First-principles data

amorphous Hf62Al38 oxide by r2SCAN+rVV10 (remark: a learned potential made the glass) => vibrational entropy at 300 K 2.15 k_B per atom, zero-point energy 75.6 meV/atom
Ga$_{2}$CuY$_{3}$ (Pnma, orthorhombic) by r²SCAN => energy above hull 25 meV/atom, cohesive energy 4.22 eV/atom, states at Fermi level 0.67 per eV per atom, unenhanced Sommerfeld coefficient 9.42 mJ/(mol K²), density 5.57 g/cm³
BiNiAuSrSb (P4/nmm, tetragonal) by PBEsol+DMFT => electronic heat capacity coefficient γ 5.505 mJ/(mol K²)
Pd$_{5}$Fe (Cmmm, orthorhombic) by r²SCAN => energy above hull 0.0 meV/atom, cohesive energy 4.33 eV/atom, states at Fermi level 0.69 per eV per atom, unenhanced Sommerfeld coefficient 9.78 mJ/(mol K²), density 11.16 g/cm³
Eu$_{2}$Ge (Pnma, orthorhombic) by r²SCAN => energy above hull 0.0 meV/atom, cohesive energy 3.44 eV/atom, states at Fermi level 0.22 per eV per atom, unenhanced Sommerfeld coefficient 1.53 mJ/(mol K²), density 6.99 g/cm³
Au$_{2}$Pd$_{3}$Sr (P6/mmm, hexagonal) by PBEsol+DMFT => electronic heat capacity coefficient γ 5.136 mJ/(mol K²)
Pt8NiAg (P2/m) by PBEsol+DMFT => electronic heat capacity coefficient γ 46.31 mJ/(mol K²)
ZnRuNbHf (I4/mmm, tetragonal) by PBEsol+DMFT => electronic heat capacity coefficient γ 7.532 mJ/(mol K²)
InAl3As4 (Pm) by PET-OMAD-S (machine-learned potential) => lowest optical phonon at the zone centre (negative if imaginary) 43.98 cm⁻¹, mean linear thermal expansion coefficient at 300 K 5.179 10⁻⁶/K, mean Grüneisen parameter at 300 K 0.634, heat capacity at constant pressure at 300 K 181.44 J/(mol K), entropy at 298.15 K 246.48 J/(mol K)
AgBiCl4 (P2/c) by r2SCAN, harmonic => ratio of the lowest phonon gap's upper edge to its lower (1 if there is no gap) by r2SCAN 1, zero-point energy by r2SCAN 21.3 meV per atom, vibrational entropy at 298 K by r2SCAN 271.8 J/(mol K)
In$_{2}$Au$_{4}$K (I4/mcm, tetragonal) by r²SCAN => energy above hull 0.0 meV/atom, cohesive energy 3.10 eV/atom, states at Fermi level 0.25 per eV per atom, unenhanced Sommerfeld coefficient 4.13 mJ/(mol K²), density 10.92 g/cm³, formation energy with spin-orbit coupling -0.338 eV/atom
AgTiHf (P4/nmm, tetragonal) by r²SCAN => energy above hull 30 meV/atom, cohesive energy 4.68 eV/atom, states at Fermi level 0.52 per eV per atom, unenhanced Sommerfeld coefficient 3.69 mJ/(mol K²), density 9.90 g/cm³, formation energy with spin-orbit coupling -0.048 eV/atom
SnNbSSe$_{3}$ (P3m1, trigonal) by PBEsol+DMFT => electronic heat capacity coefficient γ 10.548 mJ/(mol K²)
MgLi$_{2}$Si (P$\bar{4}$3m, cubic) by r²SCAN => vibrational entropy (50 K) 3.6 J/(mol K), vibrational entropy (100 K) 20.0 J/(mol K), vibrational entropy (200 K) 60.0 J/(mol K), vibrational entropy (298 K) 92.4 J/(mol K), vibrational entropy (600 K) 156.8 J/(mol K), vibrational entropy (1000 K) 206.8 J/(mol K)
Mn (R$\bar{3}$m, rhombohedral), -1% equibiaxial strain in (0001) by PBEsol+DMFT => electronic heat capacity coefficient γ 5.139 mJ/(mol K²) [experimental value: unstrained Mn (cubic): Sommerfeld coefficient 14 mJ/(mol K²)]
NiFe$_{3}$P$_{4}$ (Pm, monoclinic) by r2SCAN, harmonic, at constant volume => harmonic heat capacity at 298 K by r2SCAN 170.4 J/(mol K)
KCr5S8 (C2/m) by r²SCAN => isochoric heat capacity (50 K) 53 J/(mol K), isochoric heat capacity (100 K) 153 J/(mol K), isochoric heat capacity (200 K) 269 J/(mol K), isochoric heat capacity (298 K) 309 J/(mol K), isochoric heat capacity (600 K) 339 J/(mol K), isochoric heat capacity (1000 K) 346 J/(mol K)
Bi$_{2}$GaLa (P4/mmm, tetragonal) by r2SCAN+rVV10 => energy above hull 125 meV/atom, cohesive energy 3.66 eV/atom, states at Fermi level 0.56 per eV per atom, unenhanced Sommerfeld coefficient 5.32 mJ/(mol K²), density 9.26 g/cm³, formation energy with spin-orbit coupling -0.569 eV/atom
Co$_{3}$Sr$_{2}$Sb$_{4}$ (P$\bar{4}$m2, tetragonal) by PBEsol+DMFT => electronic heat capacity coefficient γ 51.228 mJ/(mol K²)
Ni$_{3}$Pd (C2/m, monoclinic), (0 1 0) surface plane, film 3.9 angstroms in thickness by PBEsol+DMFT => electronic heat capacity coefficient γ 166.92 mJ/(mol K²)
MnRhIrGa (F-43m) by r²SCAN => energy above hull 17 meV/atom, cohesive energy 5.26 eV/atom, states at Fermi level 0.45 per eV per atom, unenhanced Sommerfeld coefficient 4.28 mJ/(mol K²), density 12.66 g/cm³, formation energy with spin-orbit coupling -0.586 eV/atom
InCa$_{3}$N$_{3}$ (Cmcm, orthorhombic) by r²SCAN => isochoric heat capacity (50 K) 24.5 J/(mol K), isochoric heat capacity (100 K) 70.0 J/(mol K), isochoric heat capacity (200 K) 124.6 J/(mol K), isochoric heat capacity (298 K) 147.0 J/(mol K), isochoric heat capacity (600 K) 166.6 J/(mol K), isochoric heat capacity (1000 K) 171.5 J/(mol K)
a-Hf$_{15.2}$Zr$_{14}$La$_{9.8}$O$_{36.6}$N$_{24.4}$ by r2SCAN+rVV10 (remark: a learned potential made the glass) => vibrational entropy at 300 K 2.61 k_B per atom, zero-point energy 63.0 meV/atom
SnNb$_{4}$B$_{2}$S (P$\bar{6}$m2, hexagonal) by r²SCAN => energy above hull 3 meV/atom, cohesive energy 6.30 eV/atom, states at Fermi level 0.37 per eV per atom, unenhanced Sommerfeld coefficient 6.96 mJ/(mol K²), density 7.36 g/cm³, formation energy with spin-orbit coupling -0.760 eV/atom
ZnCo$_{4}$Si$_{3}$ (R3, rhombohedral) by r²SCAN => energy above hull 31 meV/atom, cohesive energy 4.64 eV/atom, states at Fermi level 0.21 per eV per atom, unenhanced Sommerfeld coefficient 3.92 mJ/(mol K²), density 7.29 g/cm³
Al$_{4}$Sr$_{9}$Ba$_{3}$O$_{16}$F$_{4}$ (P422, tetragonal) by r²SCAN => isochoric heat capacity (50 K) 151 J/(mol K), isochoric heat capacity (100 K) 385 J/(mol K), isochoric heat capacity (200 K) 626 J/(mol K), isochoric heat capacity (298 K) 738 J/(mol K), isochoric heat capacity (600 K) 850 J/(mol K), isochoric heat capacity (1000 K) 878 J/(mol K)
In$_{2}$ZnCu$_{2}$S$_{5}$ (Cm, monoclinic) by r²SCAN => isochoric heat capacity (50 K) 74 J/(mol K), isochoric heat capacity (100 K) 140 J/(mol K), isochoric heat capacity (200 K) 207 J/(mol K), isochoric heat capacity (298 K) 228 J/(mol K), isochoric heat capacity (600 K) 244 J/(mol K), isochoric heat capacity (1000 K) 247 J/(mol K)
MgRh4Ge6 (I-42m) by r²SCAN => energy above hull 14 meV/atom, cohesive energy 4.71 eV/atom, states at Fermi level 0.14 per eV per atom, unenhanced Sommerfeld coefficient 3.6 mJ/(mol K²), density 7.72 g/cm³
Ni$_{3}$Co (I4/mmm, tetragonal) by PBEsol+DMFT => electronic heat capacity coefficient γ 97.16 mJ/(mol K²)
Cu$_{5}$Y$_{6}$ (Immm, orthorhombic) by r²SCAN => energy above hull 71 meV/atom, cohesive energy 4.17 eV/atom, states at Fermi level 0.68 per eV per atom, unenhanced Sommerfeld coefficient 17.6 mJ/(mol K²), density 5.75 g/cm³
Al$_{5}$CoPt$_{4}$ (P4/mmm, tetragonal), under +3% shear between [001] and [100] by PBEsol+DMFT => electronic heat capacity coefficient γ 13.43 mJ/(mol K²)
Al$_{2}$Cu$_{4}$Ni (R$\bar{3}$m, rhombohedral), ε = +2.4% along [11$\bar{2}$0], all other strain components zero by PBEsol+DMFT => electronic heat capacity coefficient γ 5.642 mJ/(mol K²)